HgInSeI (P3m1) | r²SCAN+rVV10 shifted to the HSE06 gap | long-wavelength limit of the optical refractive index n∞: 2.68 | electronic contribution to the dielectric constant: 7.21 | refractive index n (λ = 589 nm): 2.99 | birefringence in the long-wavelength limit: 0.307 | optical birefringence at 589 nm: 0.407 | energy at which direct absorption first reaches 1 per micrometre: 1.48 eV
trigonal GeSb2Te4 | r²SCAN+rVV10 | pressure derivative of the highest mode frequency: 2.6 cm-1/GPa | Grüneisen constant of the highest-frequency vibration: 0.49 | minimum mode Grüneisen parameter γ_min (ω ≥ 50 cm-1): -0.1 | bulk modulus: 32 GPa
δ-GaSe (P63mc, No. 186), 2D sheet, 3 layers | MACE-MPA-0+D3(BJ) (machine-learned potential) | cleaving energy: 0.34 J/m²
DyKS2 (R-3m, No. 166), K_i center | DD-RSH-CAM (remark: 4f levels left out) | (+1/0) defect level above the top of the valence band: 3.90 eV | (+1/0) defect level below the bottom of the conduction band: 0.06 eV
TiSrF6 (R-3m, No. 166), -1.5% biaxial strain in the (0001) plane | HISS | theoretical smallest valence-to-conduction band gap at the same k-point: 7.667 eV
MoErO4F (P21/c, No. 14), V_F center, in the growth that favours it most | r²SCAN with HSE06 band edges (remark: further charges may be stable) | formation energy for EF in the middle of the band gap: -0.58 eV
MnSiO3 (R-3, No. 148), +1.6% biaxial strain in the (0001) plane | HSE06 | ε⊥ (normal to the (0001) plane): -1.014 %
P6/mmm VB2(10-11)/I4/mcm KN3(112) | r²SCAN+rVV10 | shortest nearest-neighbour distance across the interface: 2.25 Å | interfacial dipole: 2.13 eV